Mo3Co2Ni (P-6m2)
functional: DFT-HSE06
remark: doubtful
unit cell volume: 81.31 Å³
number of formula units Z: 1
volume per atom: 13.55 Å³

rutile GeO2
functional: DFT-PBEsol
unit cell volume: 56.64 Å³
number of formula units Z: 2

C3Si (#115)
functional: DFT (LDA)
unit cell volume: 31.59 Å³
number of atoms in the cell: 4

MgZn3SeTe3 (#160)
functional: PET-MAD-S 1.6 (machine-learned potential)
unit cell volume (hexagonal axes): 673.5 Å³
number of formula units Z: 3

HgZnSeTe (#160)
functional: DFT-PBEsol
cell volume V (hexagonal axes): 339.0 Å³
number of formula units Z: 3

InSb (#12)
functional: DFT-r2SCAN
conventional cell volume: 108.6 Å³
number of formula units Z: 2

La2AuO2 (I4/mmm)
functional: optB88-vdW
volume of the unit cell (Z = 2): 211.7 Å³

Mg4IrPtSi2 (#187)
functional: rev-vdW-DF2
conventional cell volume (Z = 1): 134.4 Å³
volume per atom: 16.80 Å³

Y3Ge2Sb (Pmmn)
functional: DFT-r2SCAN
unit cell volume: 302.4 Å³
number of atoms in the cell: 12

AgIn (#166)
functional: optB88-vdW
unit cell volume (hexagonal axes, Z = 3): 130.5 Å³

Heusler Pd2ZrAl (Fm-3m)
functional: DFT-r2SCAN
cell volume V: 265.0 Å³
number of atoms in the cell: 16

HfTiW2O8 (#1)
functional: PET-OMat-S (machine-learned potential)
volume of the conventional unit cell: 135.1 Å³
number of atoms in the cell: 12

Ba2MnNbO6 (#225)
functional: DFT-PBEsol
remark: not the ground state
cell volume V: 518.0 Å³
number of formula units Z: 4
volume per atom: 12.95 Å³

Rb2BaPu3O12 (#166)
functional: DFT-r2SCAN
conventional cell volume (hexagonal axes): 956.9 Å³
number of atoms in the cell: 54

C9H9BrO3 (P21)
functional: r2SCAN+rVV10
conventional cell volume (Z = 2): 447.0 Å³

La4Ni2InB6 (R-3m)
functional: DFT-PBEsol
cell volume V (hexagonal axes): 599.0 Å³
number of formula units Z: 3